Within AM05, Cr3Hf4N7 in C2/m (remark: another spin order may be lower) is found to have a total spin moment per formula unit of 7.11 μB.
Within DFT-r2SCAN, ZrCrAgSe4 in Imma is found to have a magnetic moment of 0.00 μB per formula unit.
YLi2NaH6 in Fm-3m was studied in DFT-PBE, where its total spin moment equals 0.00 μB per formula unit.
PdCo2K2O6 in C2/m was studied in r2SCAN+U, where its magnetic moment equals 0.00 μB per formula unit.
Hf5Cs2O11 in C2/m was studied in r2SCANh, where its total spin moment equals 0.00 μB per formula unit.
Within DFT-PBEsol, Ti2CrCoPt2Al2 in P4mm (remark: another spin order may be lower) is found to have a net magnetisation of 0.72 μB per formula unit.
Within DFT-r2SCAN, BaEu(OH)2Cl2 in P3m1 is found to have a total spin moment per formula unit of 7.00 μB.
Ga5CuSe8 in P-4 was studied in DFT-r2SCAN, where its net moment per formula unit equals 0.00 μB.
Mn3Hg2Se4Te in Imm2 was studied in DFT-PBEsol (remark: another spin order may be lower), where its total magnetization per formula unit equals 14.74 μ_B.
Within optB86b-vdW, Sn2Sb2Te5 in P-3m1 is found to have a total spin moment per formula unit of 0.00 μB.
Mo2Rb3Cl9 in R3m was studied in DFT-PBE, where its net moment per formula unit equals 0.00 μB.
Within DFT-r2SCAN, AgScIr2O6 in P-1 is found to have a total magnetization per formula unit of 0.15 μ_B.
Within r2SCAN+D4, TaSc6Te7I7 in P-3 (remark: the magnetic order is undecided) is found to have a net magnetic moment of 0.00 μB/formula unit.
Within DFT-PBEsol, PtCo2Mn3Ge6 in Cmmm (remark: another spin order may be lower) is found to have a net magnetic moment of 5.19 μB/formula unit.
CoRh2W in Ama2 was studied in DFT-HSE06 (remark: another spin order may be lower), where its total magnetization per formula unit equals 1.67 μ_B.
Within HSE06+D3, CuGe2P3 in Imm2 is found to have a total spin moment of 0.00 μB per formula unit.
Within optB86b-vdW, Na2Pb3S4 in R-3m is found to have a magnetic moment of 0.00 μB/formula unit.
RuHg3F6 in P-31m was studied in DFT-r2SCAN, where its total spin moment per formula unit equals 0.00 μB.
Within r2SCAN+U, PaMn2YO8 in C2 is found to have a net magnetic moment of 6.0 μB per formula unit.
Al2Au2Zr in I4/mmm was studied in DFT-r2SCAN, where its total magnetic moment equals 0.00 μB per formula unit.
Within r2SCAN+rVV10, MoSi6PSe8S8 in P1 is found to have a total spin moment of 3.00 μB/formula unit.
WCs2O4 in C2 was studied in DFT-r2SCAN, where its net magnetic moment equals 0.00 μB/formula unit.
Within DFT-r2SCAN, Ti9Nd8O24S6 in C2/m (remark: 4f moments left out) is found to have a total magnetic moment of 0.00 μB per formula unit.
LuLi3Br6 in C2 was studied in r2SCAN+rVV10, where its magnetic moment equals 0.00 μB/formula unit.